Computed values

* Ba2AgAu2 (C2/m), (001) surface: r2SCAN surface energy σ 0.48 J/m^2
* rock-salt VH (Fm-3m), (2 1 0) slab: r2SCAN surface energy σ 1.66 J/m^2
* CsI2Cl5 (P-1), (01-1) surface: r2SCAN+rVV10 surface energy σ 0.16 J/m^2
* hexagonal SrPtSb (P-6m2), (0001) slab, outermost layer a half layer of Sr, subsurface PtSb: r2SCAN+rVV10 surface energy σ 1.09 J/m^2
* Ti2Be3Ga (P63/mmc), (20-21) surface: r2SCAN surface energy σ 2.25 J/m^2
* tetragonal MnB (I41/amd), (0 0 1) slab: r2SCAN surface energy σ 2.30 J/m^2
* AlWCl8 (Cmcm), (001) surface: r2SCAN surface energy σ 0.03 J/m^2
* LaCu2In2 (P4/nmm), (104) surface: r2SCAN+rVV10 surface energy σ 1.29 J/m^2
* monoclinic Ag5Al6 (C2/m), (0 0 1) slab, 13.3-Å-thick slab: PET-OMat-S (machine-learned potential) surface energy σ 0.97 J/m^2
* orthorhombic Zr3InN (Cmcm), (0 0 1) slab: r2SCAN+rVV10 surface energy σ 2.02 J/m^2
* Ga2SiTe (I-42d), (112) surface: r2SCAN+rVV10 (remark: may be polar) surface energy σ 0.91 J/m^2
* Rb4IrO4 (I4/m), (100) surface, 4.1 Å film: HISS (remark: not the ground state; doubtful: it includes the strain energy of another functional's geometry) surface energy σ 0.43 J/m^2
* orthorhombic CaAu (Cmcm), (1 1 1) slab: r2SCAN surface energy σ 0.67 J/m^2
* Cs3K7BaSb4 (R3m), (11-20) surface: r2SCAN surface energy σ 0.34 J/m^2
* Na3CuAl4O8 (P1), (01-1) surface: r2SCAN surface energy σ 1.30 J/m^2
* hexagonal Li3Zn2Sn4 (P63/mmc), (10-17) slab: r2SCAN+rVV10 surface energy σ 0.83 J/m^2
* orthorhombic Nb2C (Pbcn), (1 1 1) slab, outermost layer Nb, subsurface Nb, Nb and 2 C: r2SCAN surface energy σ 2.75 J/m^2
* rhombohedral Ni3Si4 (R-3m), (10-11) slab, 9.3-Å-thick slab: PBEsol surface energy σ 1.63 J/m^2
* tetragonal LiCu3 (I4/mmm), (2 1 3) slab: r2SCAN surface energy σ 1.32 J/m^2
* monoclinic ZnFe2(AsO4)2(OH)2 (P21/c), (0 1 1) slab, outermost layer 0.5 H (out of OH), subsurface a half layer of O, a half layer of Zn, a half layer of O, OH0.5 (out of OH), FeO, H, O, O, As, O, O, O, Fe and O: r2SCAN+U surface energy σ 0.67 J/m^2
* AgCuCdSiTe4 (I-4), (001) surface: r2SCAN+rVV10 surface energy σ 0.53 J/m^2
* tetragonal Sc2AgSi2 (P4/mbm), (2 0 1) slab: r2SCAN+rVV10 surface energy σ 1.47 J/m^2
* triclinic Tl2Se2O7 (P1), (0 1 0) slab: r2SCAN surface energy σ 0.14 J/m^2
* orthorhombic Ba7Ge6 (Pnma), (1 2 1) slab, outermost layer a half layer of Ba4Ge4, subsurface Ba3Ge: r2SCAN surface energy σ 0.62 J/m^2
* tetragonal Mg5Cd2Ga (I4/mcm), (2 1 1) slab: r2SCAN surface energy σ 0.66 J/m^2
* cubic Mg3Ir4Al (Im-3m), (2 1 1) slab: PBEsol surface energy σ 2.25 J/m^2
* gamma2-Mn5Al8 (R3m), (11-20) slab, outermost layer 2 Al, subsurface Mn2Al2: r2SCAN surface energy σ 1.37 J/m^2
* orthorhombic MnCoAlB2 (Amm2), (0 1 0) slab, 10.1-Å-thick slab: r2SCAN surface energy σ 3.14 J/m^2
* rhombohedral Co2AlRh3S8 (R3m), (10-11) slab: r2SCAN+rVV10 surface energy σ 1.13 J/m^2
* rhombohedral LiMg8Au6 (R-3), (10-10) slab: r2SCAN surface energy σ 0.86 J/m^2
* TiFe2Ni8Ga4Ge (P4/mmm), (221) surface: r2SCAN surface energy σ 1.83 J/m^2
* Mg6SbAs3 (Ia-3), (111) surface: r2SCAN surface energy σ 0.52 J/m^2